DFT results

Formula & Symmetry & System & Functional & Electronic heat capacity coefficient γ [mJ/(mol K²)] \\
\hline
orthorhombic ZrCrAs & #62 & using the ZrCrP cell parameters & PBEsol+DMFT & 25.680 \\
TaCo2 & Fd-3m & -1.5% uniaxial strain along [111] & PBEsol+DMFT & 17.715 \\